Task: estimate the r2SCAN result for monoclinic Hf2W4Al3C3 (space group C2/c).
Answer: Bader volume averaged over Hf sites 14.2 Å^3, Bader volume averaged over W sites 18.9 Å^3, Bader volume averaged over Al sites 11.0 Å^3 and Bader volume averaged over C sites 10.1 Å^3

Q: What does r2SCAN give for Ca2Ge(PO4)2·2H2O (space group P-1)?
A: The average QTAIM charge of Ca is 1.67 e, the average QTAIM charge of Ge is 1.45 e, the average QTAIM charge of H is 0.64 e, the average QTAIM charge of P is 3.85 e and the average QTAIM charge of O is -1.51 e.